Simulation summary

| Compound | Symmetry | Method | Remark | Result |
|---|---|---|---|---|
| trigonal Si1 Sn2 | No. 147 | DFT (r2SCAN) | - | unit cell volume 2147 Å³; number of formula units Z 24 |
| orthorhombic Cd1 O4 Sn2 Zn1 | No. 38 | DFT (PBE) | - | conventional cell volume (16 atoms) 255.2 Å³ |
| monoclinic Au1 In2 Sn2 | No. 12 | DFT (PBE) | - | conventional cell volume 256.8 Å³; number of atoms in the cell 10 |
| Zr5Sn3 | P63/mcm | DFT (r2SCAN) | - | volume of the conventional unit cell 364.6 Å³; number of formula units Z 2; volume per atom 22.79 Å³ |
| Y4Ti3O12 | R-3 | DFT (PBEsol) | - | cell volume (hexagonal axes, Z = 3) 634.2 Å³ |
| trigonal Ca2 Cl6 Pb1 | No. 164 | DFT (PBE) | - | unit cell volume (Z = 1) 241.1 Å³; volume per atom 26.79 Å³ |
| TaWNb8 | P-1 | MACE-MPA-0 (machine-learned potential) | - | cell volume 180.4 Å³; number of formula units Z 1; volume per atom 18.04 Å³ |
| tetragonal Co2 Ge2 Pr1 | No. 139 | DFT (r2SCAN) | - | volume of the unit cell (10 atoms) 169.0 Å³; volume per atom 16.90 Å³ |
| TaW2Mo2 | I4/mmm | MACE-MPA-0 (machine-learned potential) | - | cell volume 163.0 Å³; number of atoms in the cell 10; volume per atom 16.30 Å³ |
| Na2HgSiO4 | I-42m | DFT (r2SCAN) | - | unit cell volume (16 atoms) 220.8 Å³ |
| hexagonal Se1 Ti1 | No. 194 | DFT (PBEsol) | - | volume of the conventional unit cell (Z = 2) 66.03 Å³; volume per atom 16.51 Å³ |
| K2CuNbS4 | Fddd | AM05 | - | volume of the unit cell (Z = 8) 1712 Å³; volume per atom 26.75 Å³ |
| monoclinic Mg1 O12 Pt1 W2 Y2 | No. 4 | DFT (r2SCAN) | - | unit cell volume (36 atoms) 422.6 Å³ |
| monoclinic I6 Th1 Tl2 | No. 15 | r2SCAN+rVV10 | - | unit-cell volume 1416 Å³; number of atoms in the cell 36; volume per atom 39.32 Å³ |
| trigonal Ag1 Au2 In2 | No. 164 | DFT (PBEsol) | - | volume of the unit cell 103.2 Å³; number of atoms in the cell 5 |
| monoclinic Au1 C1 Mn2 | No. 12 | hybrid DFT (HSE06) | - | cell volume (8 atoms) 103.9 Å³; volume per atom 12.98 Å³ |
| Ti2W2C3 | C2/m | DFT (PBEsol) | - | unit cell volume 154.7 Å³; number of formula units Z 2; volume per atom 11.05 Å³ |
| orthorhombic Cu3 Se2 Te2 V1 | No. 35 | r2SCAN+rVV10 | - | cell volume 369.6 Å³; number of atoms in the cell 16 |
| Ba3CaMg | Cmcm | DFT (r2SCAN) | - | unit-cell volume 1034 Å³; number of atoms in the cell 20 |
| hexagonal Ag5 Y3 | No. 189 | DFT (LDA) | - | cell volume 169.5 Å³; number of atoms in the cell 8 |
| rhombohedral ordered In0.8Ga0.2Sb | No. 160 | DFT (r2SCAN) | - | unit cell volume (hexagonal axes, 30 atoms) 1019 Å³; volume per atom 33.97 Å³ |
| tetragonal Co1 Cr1 Pd6 | No. 123 | DFT (PBEsol) | not the ground state | volume of the unit cell 111.8 Å³; number of atoms in the cell 8 |
| tetragonal B2 Fe1 Mn1 Ni2 | No. 111 | DFT (PBEsol) | - | unit cell volume 205.2 Å³; number of atoms in the cell 24 |
| tetragonal Al1 Mg1 | No. 123 | DFT (PBE) | - | conventional cell volume 38.49 Å³; number of atoms in the cell 2; volume per atom 19.24 Å³ |